Calculated properties

With PET-OMat-S (machine-learned potential), we obtain for Mn8Ga (space group I4/mmm, no. 139) a unit cell volume of 202.3 Å³ and a number of formula units Z of 2. With MACE-MPA-0 (machine-learned potential), we obtain for Ag4Zn2SnSiO8 (space group P1, no. 1) a conventional cell volume of 232.7 Å³ and a number of formula units Z of 1. Calculations on WRu3O8 (space group R-3) with DFT-PBEsol yield a volume of the unit cell (hexagonal axes) of 344.9 Å³, a number of formula units Z of 3 and a volume per atom of 9.579 Å³. Calculations on NbIrCuPt (space group Pmmm, no. 47) with DFT-PBEsol yield a unit cell volume (4 atoms) of 57.72 Å³. With DFT-r2SCAN, we obtain for GeIrO3 (space group P-1, no. 2) a cell volume V of 832.0 Å³ and a number of atoms in the cell of 80. With DFT (LDA), we obtain for tetradymite-type Sb2SeTe2 a cell volume (hexagonal axes) of 444.4 Å³, a number of atoms in the cell of 15 and a volume per atom of 29.63 Å³. Calculations on Cu5PdP2As2 (space group Fmm2, no. 42) with DFT-PBE yield a volume of the conventional unit cell (40 atoms) of 691.2 Å³. With rev-vdW-DF2, we obtain for Hf4S5Te3 (space group P3m1) a cell volume (12 atoms) of 300.7 Å³ and a volume per atom of 25.06 Å³. With HSEsol, we obtain for Mg5Ge4Te9 (space group P-3m1, no. 164) a unit cell volume (Z = 1) of 465.3 Å³. Calculations on SnTa2Se4 (space group R-3m, no. 166) with r²SCAN+rVV10 yield a volume of the unit cell (hexagonal axes) of 475.4 Å³, a number of formula units Z of 3 and a volume per atom of 22.64 Å³. Calculations on LaCuTe2 (space group P-421m, no. 113) with SevenNet-l3i5 (machine-learned potential) yield a conventional cell volume of 258.3 Å³ and a number of atoms in the cell of 8. With rev-vdW-DF2, we obtain for ordered Bi2Se0.5Te2.5 (space group R-3m, no. 166) a volume of the conventional unit cell (hexagonal axes, 30 atoms) of 1013 Å³.